Computed values

Q: What does r2SCAN give for MnPdAu₂ (P4/mmm)?
A: The energy above hull is 0.0 meV/atom, the cohesive energy is 3.90 eV/atom, the states at Fermi level is 0.21 per eV per atom, the unenhanced Sommerfeld coefficient is 2.00 mJ/(mol K²), the density is 14.25 g/cm³ and the formation energy with spin-orbit coupling is -0.371 eV/atom.

Q: What does r2SCAN give for Sr₃Ni₄In₂ (C2/m)?
A: The energy above hull is 96 meV/atom, the cohesive energy is 3.37 eV/atom, the states at Fermi level is 0.69 per eV per atom, the unenhanced Sommerfeld coefficient is 14.67 mJ/(mol K²) and the density is 5.92 g/cm³.

Task: estimate the r2SCAN result for K₂RaPtO₄ (I4̄m2).
Answer: energy above hull 0.0 meV/atom, cohesive energy 4.11 eV/atom, states at Fermi level 0.29 per eV per atom, unenhanced Sommerfeld coefficient 5.52 mJ/(mol K²), density 6.43 g/cm³ and formation energy with spin-orbit coupling -1.600 eV/atom

Task: estimate the PBEsol+DMFT result for CrB-type MnB ((010)-plane biaxial strain: +1.6%, cell clamped out of plane).
Answer: electronic heat capacity coefficient γ 22.54 mJ/(mol K²)
When unstrained MnB (Pnma) is measured, the Sommerfeld coefficient is 5.48 mJ/(mol K²).